Computed values

| Compound | Space group | Functional | Interband contribution to ε2 at 0.5 eV | Interband contribution to ε2 at 0.75 eV | Interband contribution to ε2 at 1 eV | Interband contribution to ε2 at 1.25 eV | Interband contribution to ε2 at 1.5 eV | Interband contribution to ε2 at 2 eV |
|---|---|---|---|---|---|---|---|---|
| cubic Sc₆Sn₂CO | Fm3̄m, No. 225 | r2SCAN | 7.8 | 16 | 27 | 19 | 15 | 7.1 |